Computed values

Q: What does DFT-PBEsol give for paraelectric BaAl₂O₄?
A: The unit cell volume (14 atoms) is 206.6 Å³.

Q: What does DFT (r2SCAN) give for monoclinic Na₂Ru₂O₇ [C2/m]?
A: The unit cell volume (22 atoms) is 333.3 Å³.

Task: estimate the DFT (r2SCAN) result for tetragonal Ti₄ZnAl₄ [I4/mmm].
Answer: unit cell volume (Z = 2) 285.7 Å³ and volume per atom 15.87 Å³

Q: What does HSEsol give for vacancy-ordered double perovskite Rb₂SnCl₆?
A: The unit cell volume is 1034 Å³ and the number of formula units Z is 4.

Q: What does AM05 give for tetragonal GeFe₂O₄ [I4̄2m] (remark: not the ground state; doubtful: it relaxed to a cell whose proportions differ from the given one's by over 8%)?
A: The unit cell volume is 174.3 Å³ and the number of atoms in the cell is 14.

Task: estimate the DFT (r2SCAN) result for orthorhombic Ag₄BrF₃ [Cmmm].
Answer: unit cell volume 269.3 Å³ and number of atoms in the cell 16

Task: estimate the MACE-MPA-0+D3(BJ) (machine-learned potential) result for monoclinic SnGe₄SiN₈ [Pm].
Answer: unit cell volume 178.9 Å³ and number of formula units Z 1

Q: What does PET-OMat-S (machine-learned potential) give for monoclinic In₂BAlN₄ [Pm]?
A: The unit cell volume is 96.61 Å³ and the number of formula units Z is 1.

Q: What does hybrid DFT (HSE06) give for cubic CaAg₂In [Fm3̄m]?
A: The unit cell volume (16 atoms) is 352.4 Å³.

Task: estimate the DFT-PBEsol result for RbKCu2O4 [Amm2].
Answer: unit cell volume 294.4 Å³, number of formula units Z 2 and volume per atom 18.40 Å³

Q: What does r2SCAN+rVV10 give for RbCdBr3 [P63/mmc]?
A: The unit cell volume (Z = 2) is 325.1 Å³ and the volume per atom is 32.51 Å³.

Q: What does HSE06+D3 give for Na4BiO4Cl [C2/m]?
A: The unit cell volume is 281.6 Å³ and the number of atoms in the cell is 20.

Q: What does PBE+U give for triclinic Li₃Cr₂MnO₆ [P1̄]?
A: The unit cell volume (Z = 1) is 111.7 Å³.

Task: estimate the DFT (r2SCAN) result for orthorhombic CoNiInSb [Pmn2₁].
Answer: unit cell volume 135.4 Å³ and number of formula units Z 2

Task: estimate the DFT (r2SCAN) result for tetragonal MgSc₂Ir [P4/mmm].
Answer: unit cell volume 81.81 Å³ and number of atoms in the cell 4

Task: estimate the r2SCAN+rVV10 result for tetragonal MgCd₄O₅ [I4̄].
Answer: unit cell volume (20 atoms) 302.2 Å³

Task: estimate the vdW-DF3-opt1 result for orthorhombic Rb₂TlAs [Amm2].
Answer: unit cell volume 306.1 Å³, number of atoms in the cell 8 and volume per atom 38.26 Å³

Task: estimate the DFT-PBEsol result for cubic Cd₃ZnTe₄ [P4̄3m].
Answer: unit cell volume 260.3 Å³, number of atoms in the cell 8 and volume per atom 32.54 Å³

Task: estimate the hybrid DFT (HSE06) result for Na5LiSbAs [R3m].
Answer: unit cell volume (hexagonal axes) 624.9 Å³ and number of formula units Z 3

Task: estimate the MACE-MPA-0 (machine-learned potential) result for tetragonal SrCu₂B₂O₆ [I4/mcm] (remark: not the ground state).
Answer: unit cell volume (44 atoms) 569.9 Å³ and volume per atom 12.95 Å³

Q: What does rev-vdW-DF2 give for hexagonal B₃N₂As [P6̄m2]?
A: The unit cell volume is 147.8 Å³ and the number of formula units Z is 2.

Task: estimate the PET-OMATPES (a learned potential that was trained on r2SCAN), at its own relaxed structure and not DFT's result for Heusler Co₂MnSi [Fm3̄m].
Answer: unit cell volume (16 atoms) 173.9 Å³

Task: estimate the DFT-PBEsol result for cubic GdTiO₃ [Pm3̄m].
Answer: unit cell volume (Z = 1) 57.65 Å³

Q: What does PET-OMat-S (machine-learned potential) give for LuNi5 [P6/mmm]?
A: The unit cell volume is 79.01 Å³ and the number of formula units Z is 1.